Calculated properties

r2SCAN predicts that Au6Ba2CuIn (C2/m) has a nearest neighbours (Cu–Au) of 2.53 Å, a nearest neighbours (Au–In) of 2.71 Å and a nearest neighbours (Ba–Au) of 3.47 Å.
r2SCAN+U predicts that O10UV3 (P-1) has a nearest neighbours (V–O) of 1.63 Å and a nearest neighbours (U–O) of 1.77 Å.
r2SCAN gives HfMoZr (I4mm) a nearest neighbours (Hf–Mo) of 2.84 Å and a nearest neighbours (Zr–Mo) of 2.87 Å.
r2SCAN+rVV10 predicts that InSn2Te3 (Immm) has a nearest neighbours (In–Te) of 3.13 Å and a nearest neighbours (Sn–Te) of 3.13 Å.
r2SCAN gives Ba3Ga3NbSi2O14 (P321) a nearest neighbours (Si–O) of 1.59 Å, a nearest neighbours (Ga–O) of 1.82 Å, a nearest neighbours (Nb–O) of 1.99 Å and a nearest neighbours (Ba–O) of 2.69 Å.
r2SCAN predicts that RuY (P63/mmc) has a nearest neighbours (Ru–Ru) of 2.39 Å and a nearest neighbours (Y–Ru) of 2.97 Å.
r2SCAN predicts that AgCu2La3 (P-3m1) has a nearest neighbours (La–Cu) of 3.08 Å and a nearest neighbours (La–Ag) of 3.23 Å.
r2SCAN gives BaCu3 (R-3m) a nearest neighbours (Cu–Cu) of 2.47 Å and a nearest neighbours (Ba–Cu) of 3.08 Å.
r2SCAN+rVV10 gives Br4CeILi (C2/m) a nearest neighbours (Li–Br) of 2.60 Å, a nearest neighbours (Ce–Br) of 2.70 Å and a nearest neighbours (Ce–I) of 3.09 Å.
r2SCAN predicts that Ag2F8Pt (C2/m) has a nearest neighbours (Pt–F) of 1.94 Å and a nearest neighbours (Ag–F) of 2.04 Å.
r2SCAN+U gives rhombohedral lithium iron(III) phosphate a nearest neighbours (P–O) of 1.50 Å, a nearest neighbours (Li–O) of 1.92 Å and a nearest neighbours (Fe–O) of 1.95 Å.
r2SCAN gives Ba8RhPt2Au (P2/m) a nearest neighbours (Ba–Rh) of 3.08 Å, a nearest neighbours (Ba–Pt) of 3.12 Å and a nearest neighbours (Ba–Au) of 3.26 Å.
r2SCAN gives AgMg2Zr2 (I4/mmm) a nearest neighbours (Mg–Ag) of 2.86 Å and a nearest neighbours (Zr–Zr) of 3.14 Å.
r2SCAN predicts that SrC2O4·H2O (P-1) has a nearest neighbours (H–O) of 0.96 Å, a nearest neighbours (C–O) of 1.25 Å and a nearest neighbours (Sr–O) of 2.56 Å.
r2SCAN predicts that Ag2CdF6Tl2 (C2/m) has a nearest neighbours (Ag–F) of 2.14 Å, a nearest neighbours (Cd–F) of 2.19 Å and a nearest neighbours (Tl–F) of 2.57 Å.
r2SCAN predicts that MnSi2Ti (Immm) has a nearest neighbours (Mn–Si) of 2.30 Å and a nearest neighbours (Ti–Si) of 2.59 Å.
r2SCAN predicts that LaPt9Sr2 (R-3m) has a nearest neighbours (Pt–Pt) of 2.70 Å, a nearest neighbours (La–Pt) of 3.15 Å and a nearest neighbours (Sr–Pt) of 3.16 Å.
r2SCAN gives NaO4PtTl (Imma) a nearest neighbours (Pt–O) of 2.01 Å, a nearest neighbours (Na–O) of 2.22 Å and a nearest neighbours (Tl–O) of 2.26 Å.
r2SCAN gives GaSrY (Cmcm) a nearest neighbours (Ga–Ga) of 2.64 Å, a nearest neighbours (Y–Ga) of 3.04 Å and a nearest neighbours (Sr–Ga) of 3.37 Å.
r2SCAN gives Ca6IrSr (C2/c) a nearest neighbours (Ca–Ir) of 2.74 Å and a nearest neighbours (Sr–Ca) of 4.02 Å.
r2SCAN+rVV10 gives AsCl6Cs (C2/c) a nearest neighbours (As–Cl) of 2.26 Å and a nearest neighbours (Cs–Cl) of 3.53 Å.
r2SCAN+rVV10 predicts that C3H12B5NO10 (P-1) has a nearest neighbours (H–O) of 0.97 Å, a nearest neighbours (H–N) of 1.02 Å, a nearest neighbours (C–H) of 1.08 Å and a nearest neighbours (B–O) of 1.35 Å.
r2SCAN predicts that Sc6GeSe2S3 (C2/m) has a nearest neighbours (Sc–S) of 2.60 Å, a nearest neighbours (Sc–Ge) of 2.65 Å and a nearest neighbours (Sc–Se) of 2.75 Å.
r2SCAN+rVV10 gives Au3LiTe4Ti (P-43m) a nearest neighbours (Ti–Te) of 2.69 Å, a nearest neighbours (Au–Te) of 2.71 Å and a nearest neighbours (Li–Te) of 2.77 Å.
r2SCAN predicts that RhP3 (Im-3) has a nearest neighbours (P–P) of 2.24 Å and a nearest neighbours (Rh–P) of 2.35 Å.
r2SCAN gives Ir6RhTi5 (Immm) a nearest neighbours (Ti–Ir) of 2.56 Å and a nearest neighbours (Ti–Rh) of 2.67 Å.
r2SCAN gives AlFe2Sc8 (C2/m) a nearest neighbours (Sc–Fe) of 2.59 Å and a nearest neighbours (Sc–Al) of 2.99 Å.
r2SCAN gives Tl3NpV2S6 (C2/m) a nearest neighbours (V–S) of 2.50 Å, a nearest neighbours (Np–S) of 2.69 Å and a nearest neighbours (Tl–S) of 3.12 Å.
r2SCAN gives Nb3RuV (C2/m) a nearest neighbours (V–Ru) of 2.70 Å, a nearest neighbours (Nb–Ru) of 2.73 Å and a nearest neighbours (Nb–V) of 2.73 Å.
r2SCAN+U gives Fe4MgO16P4 (P-1) a nearest neighbours (P–O) of 1.50 Å, a nearest neighbours (Fe–O) of 1.91 Å and a nearest neighbours (Mg–O) of 2.06 Å.
r2SCAN predicts that CMn6W6 (Fd-3m) has a nearest neighbours (W–C) of 2.16 Å and a nearest neighbours (Mn–Mn) of 2.38 Å.
r2SCAN predicts that Ba6La2Al4O15 (P2/c) has a nearest neighbours (Al–O) of 1.74 Å, a nearest neighbours (La–O) of 2.35 Å and a nearest neighbours (Ba–O) of 2.50 Å.